DFT results

ordered AgCd₀.₅Zn₁.₅Al₀.₅Ga₀.₅S₄ (space group P1, No. 1) by r²SCAN => electron effective mass 0.20 m_0
YbO(OH) (ytterbium oxyhydroxide) (space group Pnma, No. 62) by r²SCAN => electron effective mass 28.00 m_0
Ba₃Pb₂MgO₆ (space group P3̄m1, No. 164) by r²SCAN => electron effective mass 0.50 m_0
ordered Na₀.₅Li₀.₅HS (space group C2, No. 5) by LDA => electron effective mass 0.40 m_0
MgCdHg4Se2Te4 (space group C2) by HSE => electron effective mass 0.32 m_0
Li₄Y₃NpTe₈ (space group R3̄m, No. 166) by r2SCAN+rVV10 => electron effective mass 0.40 m_0
Ba2Ge (space group Fm-3m) by r²SCAN => electron effective mass 0.84 m_0
TlMn₂In₂Cl₇ (space group C2/m, No. 12) by r2SCAN+U+rVV10 => electron effective mass 0.63 m_0
K₂NaNF₆ (space group Fm3̄m, No. 225) by HSE => electron effective mass 1.38 m_0
AgBSe₂ (space group P2₁, No. 4) by r²SCAN => electron effective mass 0.74 m_0
Tl₂GeSe₃ (space group P1̄, No. 2) by r2SCAN+rVV10 => electron effective mass 0.55 m_0
Ba₂AuAlO₄ (space group P4/mmm, No. 123) by LAK (remark: doubtful) => electron effective mass 0.99 m_0
ordered In₀.₅Ga₀.₅S₀.₅Te₀.₅ (space group Ima2, No. 46), at p = 4.5 GPa by LAK => electron effective mass 0.55 m_0
MgSiO₃ (magnesium metasilicate) (space group R3c, No. 161) by rMS-RPBEl => electron effective mass 0.42 m_0
As₂S₂Se (space group R3̄m, No. 166), (0001)-plane biaxial strain: +1.5%, cell clamped out of plane by LDA => electron effective mass 0.16 m_0
Na₃Sr₂NbSe₆ (space group C2/m, No. 12) by r2SCAN+rVV10 => electron effective mass 1.20 m_0